Calculated properties

Calculations on orthorhombic FeHoC2 (Amm2) with r2SCAN yield a G-modulus of 96.4 GPa, a Young's modulus E of 241 GPa, a Poisson's ratio of 0.25, a ρ_calc of 8.40 g/cm^3, a hydrostatic bulk modulus of 152 GPa and a universal anisotropic index of 0.49. With r2SCAN, we obtain for the (210) surface of Nb3N (Pnma) a workfunction of 4.10 eV.